Computed values

We ran r2SCAN with spin–orbit coupling on n-type carriers in ordered BeTe$_{0.75}$Se$_{0.25}$ (P-4m2) and found that its maximum PF/τ at 300 K is 6.7 ×10¹⁰ W/(m K² s), its maximum PF/τ at 600 K is 22 ×10¹⁰ W/(m K² s) and its maximum PF/τ at 900 K is 44 ×10¹⁰ W/(m K² s).

We ran HSE06 with spin–orbit coupling on p-type conduction in magnesium zinc oxide (Mg$_{5}$ZnO$_{6}$) (C2/m) and found that its (PF/τ)_max (300 K, abs(S) ≥ 100 μV/K) is 8.0 ×10¹⁰ W/(m K² s).

When La$_{2}$Ni$_{2}$SnSiAs$_{2}$ (P4mm) is calculated with DFT-HSE06, the calculated E$_{gap}$ is 0.0 eV.

We ran DFT-r2SCAN on SrMgAg2Au4 (R-3m) and found that its unsigned quadrupole coupling constant (QCC) of Mg is 1.93 MHz, its frequency of the uppermost Mg NQR line is 0.580 MHz, its V$_{zz}$(Ag) is 5.40 ×10²¹ V/m² and its asymmetry parameter of the electric field gradient at Ag is 0.00.

When Y$_{6}$PTe$_{5}$ (C2/m) is calculated with r2SCAN+rVV10, the formation energy per atom is -1.7 eV per atom.

We ran r2SCAN+D3(BJ) on P$_{4}$Se$_{2}$S$_{3}$ (C2/c) (using the As$_{4}$Se$_{2}$S$_{3}$ cell parameters) and found that its calculated direct band gap is 1.023 eV.

When copper hafnium oxide (Cu$_{2}$HfO$_{4}$) (I4$_{1}$/a) is calculated with r2SCAN+U (remark: the magnetic order is undecided), the net spin moment is 0.0 μB per atom.

When ordered Cu$_{2}$Se$_{2.5}$S$_{0.5}$ (Pmmn) is calculated with DFT-r2SCAN, the g(E$_{F}$) is 0.64 per eV per atom.